Simulation summary

Within r²SCAN+rVV10 with HSE06 band edges, the Mn(Al) defect in wurtzite aluminum antimonide (space group P6_3mc) (growth conditions most conducive to defect formation) (remark: further charges may be stable) is found to have a formation energy at the VBM for charge state -2 of 3.42 eV.
The N(S) defect in rhombohedral Zn4Se3S (space group R3m) (growth conditions most conducive to defect formation) was studied in r²SCAN with HSE06 band edges, where its formation energy at the VBM for charge state +1 equals 3.12 eV, its formation energy at the VBM for charge state 0 equals 2.79 eV and its formation energy at the VBM for charge state -1 equals 2.90 eV.
Within r²SCAN with HSE06 band edges, the Se(As) defect in hexagonal SrCuAs (space group P6_3/mmc) (growth conditions most conducive to defect formation) is found to have a formation energy at the VBM for charge state +1 of 1.47 eV and a formation energy at the VBM for charge state 0 of 1.98 eV.
The Co(Zr) defect in triclinic Y4Zr3O12 (space group P-1) (lattice site 1a (0 0 0), growth environment most favourable for its incorporation) was studied in r²SCAN with HSE06 band edges, where its formation energy at the VBM for charge state 0 equals 1.77 eV, its formation energy at the VBM for charge state -1 equals 3.81 eV and its formation energy at the VBM for charge state -2 equals 6.95 eV.
Within r²SCAN with HSE06 band edges, the Mg(Ga) defect in monoclinic Ca3Ga2N4 (space group C2/c) (growth conditions most conducive to defect formation) (remark: further charges may be stable) is found to have a formation energy at the VBM for charge state 0 of 1.45 eV and a formation energy at the VBM for charge state -1 of 1.78 eV.
Interstitial Sr in SrMg2N2 (space group P-3m1) (in the growth that favours it most) was studied in r²SCAN with HSE06 band edges (remark: further charges may be stable), where its formation energy at the VBM for charge state 0 equals 7.17 eV.
The S(Ge) defect in orthorhombic Cu2GeS3 (copper germanium sulfide) (space group Imm2) (growth conditions most conducive to defect formation) was studied in r²SCAN with HSE06 band edges, where its formation energy at the VBM for charge state -2 equals 4.21 eV.
Ca on Sb's site in PbSb2O6-type CaSb2O6 (space group P-31m) (in the growth that favours it most) was studied in r²SCAN with HSE06 band edges, where its formation energy at the VBM for charge state -2 equals 11.74 eV and its formation energy at the VBM for charge state -3 equals 15.06 eV.
Within r²SCAN+rVV10 with HSE06 band edges, the N(O) defect in orthorhombic Te2SeO7 (space group Pmn2_1) (4b lattice site, (x, y, z) = (0.16, 0.43, 0.24), host decomposition phases as chemical reservoirs) is found to have a formation energy at the VBM for charge state +3 of 0.17 eV, a formation energy at the VBM for charge state +2 of 1.06 eV and a formation energy at the VBM for charge state -1 of 5.83 eV.
Within r²SCAN with HSE06 band edges, F on O's site in SrCa2O3 (space group P-3m1) (site 1b at 0 0 0.5, in the growth that favours it most) is found to have a formation energy at the VBM for charge state +1 of -3.42 eV and a formation energy at the VBM for charge state 0 of 1.55 eV.
Within r²SCAN with HSE06 band edges, Mg on Li's site in LiCa7Ge3H3 (space group Pnma) (in the growth that favours it most) is found to have a formation energy at the VBM for charge state +1 of -0.10 eV and a formation energy at the VBM for charge state 0 of 1.13 eV.
Within r²SCAN+rVV10 with HSE06 band edges, interstitial S in 2H-SnS2 (space group P-3m1) (in the growth that favours it most) (remark: further charges may be stable) is found to have a formation energy at the VBM for charge state +4 of -2.59 eV, a formation energy at the VBM for charge state +3 of -1.75 eV, a formation energy at the VBM for charge state +2 of -0.94 eV, a formation energy at the VBM for charge state +1 of 0.40 eV and a formation energy at the VBM for charge state 0 of 1.30 eV.
Within r²SCAN with HSE06 band edges, Nd on Mo's site in RbNdMo2O8 (space group Pbcn) (in the growth that favours it most) is found to have a formation energy at the VBM for charge state +3 of 0.32 eV, a formation energy at the VBM for charge state +2 of 1.09 eV, a formation energy at the VBM for charge state +1 of 2.56 eV, a formation energy at the VBM for charge state 0 of 4.14 eV, a formation energy at the VBM for charge state -1 of 7.20 eV and a formation energy at the VBM for charge state -2 of 10.53 eV.
Within r²SCAN with HSE06 band edges, the V(Mg) defect in trigonal Ba3MgTa2O9 (barium magnesium tantalate) (space group P-3m1) (growth conditions most conducive to defect formation) is found to have a formation energy at the VBM for charge state -2 of 5.52 eV.
Within r²SCAN with HSE06 band edges, the V(Hg) defect in tetragonal AgHg2GaS4 (space group I-42m) (growth conditions most conducive to defect formation) (remark: further charges may be stable) is found to have a formation energy at the VBM for charge state +4 of 0.59 eV, a formation energy at the VBM for charge state +2 of 0.78 eV, a formation energy at the VBM for charge state 0 of 1.73 eV, a formation energy at the VBM for charge state -1 of 2.20 eV and a formation energy at the VBM for charge state -2 of 2.70 eV.
Sn on Ga's site in Ga2Te3 (space group Cc) (site 4a at 0.03 0.25 0.5, in the growth that favours it most) was studied in r²SCAN+rVV10 with HSE06 band edges, where its formation energy at the VBM for charge state +1 equals 0.22 eV, its formation energy at the VBM for charge state 0 equals 0.98 eV and its formation energy at the VBM for charge state -1 equals 1.80 eV.